Calculated properties

| Formula | Space group | Case | Theory | Calculated band-gap energy [eV] | measured |
|---|---|---|---|---|---|
| rhombohedral CdMn₂SnO₆ | R3 | - | HSE06 | 1.33 | - |
| CsB2AsO6 | Pna21 | - | HSE06 | 6.38 | - |
| tetragonal Ba₂Ca₂SbBiS | I4mm | - | HSE06 | 1.06 | - |
| monoclinic CsRb₅Br₆ | C2/m | - | HSE06 | 5.52 | - |
| CaPb2S3 | I4/mmm | - | PBEsol | 0.88 | - |
| monoclinic Tl₂PuBr₂Cl₄ | C2/m | - | r²SCAN+U | 1.40 | - |
| tetragonal AlTaO₄ (aluminum tantalate) | I4₁md | - | HSE06 | 4.31 | - |
| monoclinic BiMg₂Se₃F | P2₁/c | - | r²SCAN+rVV10 | 1.50 | - |
| orthorhombic Mg₃FeSi₂O₈ | Pmc2₁ | - | r²SCAN+U | 3.21 | - |
| trigonal Hg₂CdSeTe₂ | P3m1 | using the Hg₂ZnSeTe₂ cell parameters | TM | 0.00 | - |
| half-Heusler NiMnSb | F4̄3m | +2.25% biaxial (001) strain at constant perpendicular cell length | LDA | 0.00 | unstrained NiMnSb (C1_b half-Heusler, F-43m): band gap 0 eV (metallic, no gap) |
| cubic Rb₂LiVF₆ | Fm3̄m | - | r²SCAN+U | 1.77 | - |
| YNi3ZnAl | P2/m | - | LDA | 0.00 | - |
| orthorhombic NiO (nickel(II) oxide) | Cmcm | - | LDA | 0.00 | NiO (phase not stated): band gap 3.7 eV (from high-temperature measurements, conductivity and photoconductivity) |
| rhombohedral Gd₃LuGe₄O₁₄ | R3̄m | - | r2SCAN | 3.66 | - |
| monoclinic Na₄BiH | C2/m | - | HSE06 | 1.24 | - |
| monoclinic K₃NaSn₂O₆ | C2/m | - | r2SCAN | 3.35 | - |
| NaCaInF6 | P3 | - | vdW-DF-cx | 4.26 | - |
| BeZn4Se2Te3 | Cm | - | PBE0 | 2.73 | - |
| cubic Ti₇Ge | Pm3̄ | - | OFR2 | 0.00 | - |
| hexagonal Sr₂B | P6₃/mmc | - | r2SCAN | 0.00 | - |
| tetragonal Pd₅SnSe₂ | I4/mmm | +3% (001) biaxial strain | rVV10 | 0.00 | - |
| La8In3Sn | Pmmn | - | r2SCAN | 0.00 | - |
| CsRbOsO2F4 | Cm | - | HSE06 | 3.18 | - |
| rhombohedral Ag₂TeCl₆ | R3̄ | - | HSE06 | 3.45 | - |
| LiY(CO3)2 | C2/c | - | HSE06 | 6.78 | - |
| tetragonal MgCu₄P₂ | P4₂/mnm | (001) face, 9.3 Å thick layer | HSE06 | 0.00 | - |
| trigonal Pt₃Ni₄Ge₄ | P3m1 | - | r2SCAN | 0.00 | - |
| orthorhombic ZrGeO₄ (zirconium germanate) | Cmmm | - | mBJ | 2.93 | - |
| NaMoO(PO4) | C2/c | - | r²SCAN+U | 0.67 | - |
| CaCrOTe2 | C2/m | - | HSE06 | 0.00 | - |
| AgGaS2 | P3m1 | +3% uniaxial strain along [11-20] | QSGW | 1.99 | unstrained AgGaS2 (phase not stated): band gap 2.7 eV (direct) |